Computed values

Lu2S3 (Pnma) by r²SCAN → conduction-band effective mass along b 0.34 m0, c-axis electron effective mass 0.49 m0, electron effective mass along [100] 0.56 m0
LaCr4Al8 (#139) by r²SCAN → elastic modulus c11 222 GPa, elastic modulus c12 25.7 GPa, elastic modulus c13 40.6 GPa, elastic modulus c33 178 GPa, elastic modulus c44 86.4 GPa, elastic modulus c66 67.1 GPa
HfTiZnGa (#119) by GGA-PBEsol → elastic tensor component C13 105.1 GPa, elastic tensor component C33 168.8 GPa, elastic tensor component C44 99.67 GPa, intraband plasma frequency ωp (isotropic average) 3.722 eV, basal-plane Drude plasma energy ħω_p 4.209 eV, unscreened plasma frequency along c 2.478 eV
Ti3NbN4 (#221) by r²SCAN → wavenumber shift per unit pressure of the highest-lying mode 3.9 cm-1/GPa, mode Grüneisen parameter γ of the highest optical phonon 2.04, minimum phonon Gruneisen parameter with a low-frequency cutoff of 50 cm-1 1.12, bulk modulus B 303 GPa
Ag2CrF8 (P-1) by r²SCAN (remark: has imaginary modes; may be too low, without LO-TO splitting) → maximum phonon frequency 666 1/cm
Sr3Bi2 (R-3), electrons by r2SCAN with spin–orbit coupling (remark: The undoped crystal's own electrons and holes change the coefficient by 10 μV/K or more up to 10¹⁸ per cm³ at 300 K, up to 10¹⁹ at 600 K and up to 10²⁰ at 900 K, and the second set's often at heavier doping and lower temperature too. Those values, of which some even have their sign reversed, hang on the gap, and on giving electrons and holes the same relaxation time. r2SCAN usually makes a gap too narrow. HSE06 gives these bands a gap of 0.25 eV) → (S²σ/τ)_max at T = 300 K 4.0 ×10¹⁰ W/(m K² s), (S²σ/τ)_max at T = 600 K 7.3 ×10¹⁰ W/(m K² s), (S²σ/τ)_max at T = 900 K 10 ×10¹⁰ W/(m K² s)
C13H7ClF3NO2S (#2) by r2SCAN+rVV10 → principal EFG component Vzz at the N site -2.05 ×10²¹ V/m², EFG asymmetry parameter η at the N site 0.37, modulus of the nitrogen nuclear quadrupole coupling e²Qq/h 1.01 MHz, highest NQR transition frequency for N 0.855 MHz, principal EFG component Vzz at the S site -21.1 ×10²¹ V/m², EFG asymmetry parameter η at the S site 0.92
PdAuGa2 (#12) by r²SCAN → real part of the dielectric function at 633 nm -9.8, imaginary part of the dielectric function at 633 nm 10
wurtzite AlAs (#186), As vacancy, in the growth environment that most promotes this defect by r2SCAN with HSE06 band edges (remark: further charges may be stable) → formation energy (charge +3, Fermi level at VBM) 1.72 eV, formation energy (charge +2, Fermi level at VBM) 1.98 eV, formation energy (charge +1, Fermi level at VBM) 2.08 eV, formation energy (charge 0, Fermi level at VBM) 3.34 eV, formation energy (charge -1, Fermi level at VBM) 4.66 eV, formation energy (charge -2, Fermi level at VBM) 6.63 eV
Y3RuIr2In2Sn (Amm2) by r²SCAN → plasma frequency 2.72 eV, rms Fermi velocity ⟨v_F²⟩^(1/2) 2.97 ×10⁵ m/s, resistivity–mean free path product (ρλ) 21.3 ×10⁻¹⁶ Ω m², lowest Drude plasma frequency 2.28 eV, ħω_p (max) 3.28 eV, ρ0λ along the best axis 14.0 ×10⁻¹⁶ Ω m²
Li4OsH6 (#167), temperature: 300 by Boltzmann equation in the hybrid HSE06 → average κL at 300 K (HSE06, BTE) 4.30 W/mK, smallest eigenvalue of κ_lat (HSE06, phonon BTE, T = 300 K) 3.78 W/mK, HSE06 Boltzmann-transport lattice thermal conductivity anisotropy (highest/lowest direction) at 300 K 1.41, HSE06-BTE average phonon linewidth normalized by frequency at 300 K 6.00 %, fractional contribution of the wave-like channel to κph at T = 300 K (BTE, HSE06 force constants) 9.27 %
SrSc2Pt3 (#123) by r²SCAN → Sr 4d projected DOS at the Fermi level (states/eV per Sr atom) 0.56, Sc 3d projected DOS at the Fermi level (states/eV per Sc atom) 0.57, Pt 5d projected DOS at the Fermi level (states/eV per Pt atom) 0.17
BaAs2S4 (#9) by DD-RSH-CAM with spin-orbit coupling → calculated energy by which the lowest direct gap exceeds the band gap with the DD-RSH-CAM functional 0.08 eV
Y3AgSn3 (C2/m) by r²SCAN → resistivity × MFP, worst axis 53.6 ×10⁻¹⁶ Ω m²
SiO2 (#14), -1.5% isotropic strain within the (100) plane by r2SCAN+D4 → average high-frequency dielectric constant 2.201, n_avg (long-wavelength limit, mean over directions) 1.483; vs lab value: unstrained SiO2 (amorphous, fused silica): refractive index 1.55 (at 200 nm); unstrained SiO2 (α-quartz, P3121): electronic permittivity 2.4
NbTe2Br2 (#2), +1.5% isotropic strain within the (001) plane by rVV10 → strain-induced change in total energy 3.557 meV/atom, average in-plane stress (σxx + σyy)/2 (tensile > 0) 1.234 GPa
PdAg5 (#65) by r²SCAN → modulus of rigidity 34.2 GPa, Young modulus 93.4 GPa, Poisson's ratio 0.36, D_calc 10.6 g/cm^3, K 114 GPa, A^U 1.4
BaPtSi (#198) by r²SCAN → F_vib(50 K) 29 meV/atom, F_vib(100 K) 23 meV/atom, F_vib(200 K) 0.0 meV/atom, F_vib(298 K) -34 meV/atom, F_vib(600 K) -181 meV/atom, F_vib(1000 K) -435 meV/atom
Mg3RhAg (#63) by r²SCAN → wavelength at the reflectance minimum 520 nm, reflectance at the local minimum of the reflection spectrum 48 %
MgRhGe (#129) by r²SCAN → calculated E_gap 0.00 eV
Zr2IrZn (#38) by r²SCAN → electronic density of states N(EF) with SO coupling 0.61 per eV per atom, cohesive energy including spin-orbit coupling 5.39 eV per atom
Sc4PSeS2 (#10) by r²SCAN → elastic modulus c44 78.5 GPa, elastic modulus c55 77.6 GPa, elastic modulus c66 61.7 GPa, elastic modulus c15 -22.6 GPa, elastic modulus c25 23.6 GPa, elastic modulus c35 1.1 GPa
Li4Zn3 (#166), relaxed from C2/m by GGA-PBEsol → electronic DOS in a window of about ±0.2 eV centered on the Fermi energy 0.339 states/eV per atom, energy per atom referenced to the I4/mmm structure -57.11 meV/atom
C14H8Br2 (P21) by r2SCAN+rVV10 → distance between the nearest carbon and hydrogen atoms 1.08 Å, smallest carbon–carbon separation d_min 1.36 Å, distance between the nearest carbon and bromine atoms 1.90 Å